Task: estimate the DFT (r2SCAN) result for Mg2ZrIr2 [Cmmm].
Answer: unscreened Drude plasma energy 4.45 eV, lowest principal unscreened plasma frequency 2.90 eV, energy of the lowest-lying plasmon 11.82 eV, Q_LSP (−ε′/ε″) at 633 nm 0.02, solar absorptance of an opaque sample 40 % and T_vis of a 10 nm film 20 %

Q: What does r2SCAN with HSE06 band edges give for a Li vacancy defect in Li5ReO6 [C2/m] (site 4h at 0 0.17 0.5)?
A: The ε(0/−1) − Ev is 1.44 eV and the Ec − ε(0/−1) is 2.16 eV.

Task: estimate the r2SCAN+rVV10 with HSE06 band edges result for BN (0001) (P6_3/mmc) deposited on Si (110) (Fd-3m), lattice match 4.
Answer: band offset VBM(film) − VBM(substrate) -1.65 eV and band offset CBM(film) − CBM(substrate) 2.76 eV

Task: estimate the DFT (PBEsol) result for IrCoZn2 [P4/mmm] (remark: doubtful: it relaxed to a cell whose proportions differ from the given one's by over 8%).
Answer: average volume per atom 12.5 Å³ per atom